Calculated properties

formula, functional, remark, result
F-43m AlAs(110) on P-1 Nb2Se9(010), r2SCAN+rVV10, -, separation work 0.64 J m-2; shortest interatomic distance across the interface 2.42 Å; interface dipole barrier -0.11 eV
ScAs (100) [Fm3̄m]/BeSe (100) [F4̄3m], r2SCAN+rVV10, this method failed a lab check: work of separation, separation work 0.64 J m-2
LaZn (100) [Pm3̄m]/SrMg (100) [Pm3̄m], r2SCAN+rVV10, -, separation work 1.97 J m-2; shortest interatomic distance across the interface 2.59 Å; ΔΦ (LaZn relative to SrMg) 0.719 eV
R-3c LaAlO3(10-14) on Cc Cu2SiSe3(010), r2SCAN+rVV10, -, separation work 1.54 J m-2; shortest interatomic distance across the interface 1.67 Å; interface dipole barrier -2.04 eV
TiTe₂ (0001) [P3̄m1]/Mg₃Sb₂ (0001) [P3̄m1], r2SCAN+rVV10, this method failed a lab check: work of separation, separation work 0.564 J m-2
MgCl₂ (0001) [P3̄m1]/Li₂Te (111) [Fm3̄m], r2SCAN+rVV10, -, separation work 0.172 J m-2; shortest interatomic distance across the interface 3.11 Å; interface dipole barrier -0.177 eV
P63/mmc NiAs(10-10) on P-4m2 InGaAs2(100) [zincblende (110)], r2SCAN+rVV10, this method failed a lab check: work of separation, separation work 0.90 J m-2
TiN(001) on Al-ended Ti2AlC(0001) (211 MAX structure), r2SCAN+rVV10, -, ideal work of separation (W_sep) 1.48 J m-2; adhesion work (no more than twice the surface energy of the metal) 1.48 J m-2; Young contact angle θY 100 °; interlayer distance at the interface 2.18 Å
Sr₃P₄ (110) [Fdd2]/Ge (100) [Fd3̄m], r2SCAN+rVV10, -, separation work 1.13 J m-2; shortest interatomic distance across the interface 2.30 Å; interface dipole barrier -1.49 eV
ZnF₂ (100) [P4₂/mnm]/OsSb₂ (110) [Pnnm], r2SCAN+rVV10, -, separation work 0.714 J m-2; shortest interatomic distance across the interface 2.08 Å; interface dipole barrier 1.44 eV
Ti₃AlN (100) [Pm3̄m]/Ti₂C (100) [Fd3̄m], r2SCAN+rVV10, -, separation work 4.46 J m-2; shortest interatomic distance across the interface 2.00 Å; ΔΦ (Ti₃AlN relative to Ti₂C) 0.04 eV
AlP (110) [F4̄3m]/Ga₂O₃ (011̄2) [R3̄c], r2SCAN+rVV10, -, separation work 1.28 J m-2; shortest interatomic distance across the interface 1.71 Å; interface dipole barrier 0.85 eV